Simulation summary

Crystal, Symmetry, Method, Result
AgAs4Cu3La2, "P-4m2, No. 115", DFT-r2SCAN, resistivity times mean free path along worst axis 415 ×10⁻¹⁶ Ω m²
Pd6Si4Sr, "P-6m2, No. 187", DFT-r2SCAN, resistivity times mean free path along worst axis 27.4 ×10⁻¹⁶ Ω m²
Ga2InLa5, "I4/mcm, No. 140", DFT-r2SCAN, resistivity times mean free path along worst axis 57.1 ×10⁻¹⁶ Ω m²; spin polarisation of current 10 %
Mg4IrPtSn2, P-6m2, DFT-r2SCAN, resistivity times mean free path along worst axis 293 ×10⁻¹⁶ Ω m²
AgBi2IrO6, "R3, No. 146", DFT-r2SCAN, resistivity times mean free path along worst axis 426 ×10⁻¹⁶ Ω m²
Co3NiRh4, "I4/mmm, No. 139", DFT-r2SCAN, resistivity times mean free path along worst axis 8.22 ×10⁻¹⁶ Ω m²; spin polarisation of current 21 %
La8SnZn2, "C2/m, No. 12", DFT-r2SCAN, resistivity times mean free path along worst axis 35.4 ×10⁻¹⁶ Ω m²
AgGa6Mg5, "Immm, No. 71", DFT-r2SCAN, resistivity times mean free path along worst axis 9.53 ×10⁻¹⁶ Ω m²